Calculated properties

Al2 Hf3 Zn7 in R-3m by DFT-r2SCAN -> avg. Bader vol. (Hf) 17.1 Å^3, avg. Bader vol. (Zn) 16.1 Å^3, avg. Bader vol. (Al) 12.8 Å^3
CsH6I3 in P-1 by r2SCAN+rVV10 -> avg. Bader vol. (Cs) 40.8 Å^3, avg. Bader vol. (H) 8.6 Å^3, avg. Bader vol. (I) 53.7 Å^3
Ba2Sr4Sb3F2 in I4/mmm by r2SCAN+rVV10 -> avg. Bader vol. (Ba) 32.4 Å^3, avg. Bader vol. (Sr) 20.2 Å^3, avg. Bader vol. (Sb) 57.2 Å^3, avg. Bader vol. (F) 16.0 Å^3
Am1 Ca1 O6 Sr2 in P2_1/c by DFT-r2SCAN -> avg. Bader vol. (Sr) 17.0 Å^3, avg. Bader vol. (Ca) 11.4 Å^3, avg. Bader vol. (Am) 13.4 Å^3, avg. Bader vol. (O) 15.1 Å^3
Ag4Au4Ga in I4/mmm by DFT-r2SCAN -> avg. Bader vol. (Ag) 16.0 Å^3, avg. Bader vol. (Au) 19.2 Å^3, avg. Bader vol. (Ga) 14.1 Å^3
Fr2AgAmBr6 in Fm-3m by r2SCAN+rVV10 -> avg. Bader vol. (Fr) 44.8 Å^3, avg. Bader vol. (Ag) 19.1 Å^3, avg. Bader vol. (Am) 20.4 Å^3, avg. Bader vol. (Br) 38.5 Å^3
C14H8CuF4O5 in P-1 by r2SCAN+rVV10 -> avg. Bader vol. (Cu) 9.1 Å^3, avg. Bader vol. (H) 5.4 Å^3, avg. Bader vol. (C) 9.5 Å^3, avg. Bader vol. (O) 15.7 Å^3, avg. Bader vol. (F) 15.7 Å^3
Ag1 Hf1 S2 Se1 Tl1 in P2_1/m by DFT-r2SCAN -> avg. Bader vol. (Tl) 29.7 Å^3, avg. Bader vol. (Ag) 18.3 Å^3, avg. Bader vol. (Hf) 12.6 Å^3, avg. Bader vol. (Se) 30.2 Å^3, avg. Bader vol. (S) 26.9 Å^3